formula	symmetry	method	result
VGeS4	I41md	BEEF-vdW	volume of the conventional unit cell (Z = 4) 472.4 Å³
O$_{6}$Pb$_{2}$RuTi	Pmm2	SevenNet-0 (machine-learned potential)	unit cell volume 128.2 Å³; number of atoms in the cell 10